1. B2NP (space group P3m1): GFN1-xTB (tight binding) (remark: doubtful: it relaxed to a cell whose proportions differ from the given one's by over 8%) unit-cell volume 126.7 Å³, number of atoms in the cell 12